Computed values

Q: What does r2SCAN+U give for dicalcium manganate [I4/mmm, tetragonal]?
A: The distance to the next valence band of its spin is 0.09 eV.

Task: estimate the r2SCAN+rVV10 result for K3LaCe2S6 [C2/m].
Answer: distance to the next valence band of its spin 0.00 eV and distance to the valence top of the other spin 2.09 eV

Task: estimate the r2SCAN+U result for iron tungstate [Cmmm, orthorhombic].
Answer: distance to the next valence band of its spin 1.33 eV

Q: What does DFT (r2SCAN) give for Ra3RhO6 [C2/m, monoclinic]?
A: The distance to the next valence band of its spin is 0.07 eV.

Q: What does DFT (r2SCAN) give for SrCu2O3 [Cmmm]?
A: The distance to the next valence band of its spin is 0.11 eV.

Task: estimate the r2SCAN+rVV10 result for Mn2SeBr2 [R-3m, rhombohedral].
Answer: distance to the next valence band of its spin 0.00 eV

Task: estimate the r2SCAN+rVV10 result for K3Sr2UTe6 [C2/m].
Answer: distance to the next valence band of its spin 0.00 eV

Q: What does r2SCAN+rVV10 give for Gd2SiI2 [P-3m1]?
A: The distance to the next valence band of its spin is 0.00 eV.

Task: estimate the DFT (r2SCAN) result for LiBi2PdO6 [R3, rhombohedral].
Answer: distance to the next valence band of its spin 0.07 eV

Q: What does r2SCAN+rVV10 give for Cd3MnSe4 [P-43m]?
A: The distance to the next valence band of its spin is 0.00 eV.

Q: What does r2SCAN+U give for barium monoferrite [Cmc21, orthorhombic]?
A: The distance to the next valence band of its spin is 0.00 eV.

Q: What does r2SCAN+U give for K3Ni2AsO6 [C2/m, monoclinic]?
A: The distance to the next valence band of its spin is 0.00 eV.

Task: estimate the r2SCAN+U result for Tl2MnCrF6 [I4/mmm, tetragonal].
Answer: distance to the next valence band of its spin 0.87 eV

Task: estimate the r2SCAN+U result for InVF3 [Pm-3m, cubic].
Answer: distance to the next valence band of its spin 0.00 eV

Q: What does r2SCAN+U give for Mg14ZnMnO16 [Pmmm]?
A: The distance to the next valence band of its spin is 0.14 eV.

Q: What does r2SCAN+U+rVV10 give for CoSnF6·6H2O [P-1, triclinic]?
A: The distance to the next valence band of its spin is 0.09 eV and the distance to the valence top of the other spin is 0.59 eV.

Task: estimate the DFT (r2SCAN) result for FrCuScF6 [Imma, orthorhombic].
Answer: distance to the next valence band of its spin 0.63 eV

Task: estimate the DFT (r2SCAN) result for AuAlCr4S8 [F-43m].
Answer: distance to the next valence band of its spin 0.00 eV

Q: What does r2SCAN+U give for LiMnO(PO4) [P-1, triclinic]?
A: The distance to the next valence band of its spin is 0.00 eV.

Task: estimate the r2SCAN+rVV10 result for VSe2 [R3m].
Answer: distance to the next valence band of its spin 0.39 eV

Task: estimate the DFT (r2SCAN) result for Sr2LaCu2GaO7 [Ima2, orthorhombic].
Answer: distance to the next valence band of its spin 0.00 eV

Q: What does r2SCAN+U+rVV10 give for RbMnI3 [P-1, triclinic]?
A: The distance to the next valence band of its spin is 0.01 eV.

Task: estimate the r2SCAN+U result for alpha-Fe2O(PO4).
Answer: distance to the next valence band of its spin 0.00 eV

Task: estimate the r2SCAN+U result for brownmillerite Ca2MnFeO5.
Answer: distance to the next valence band of its spin 0.00 eV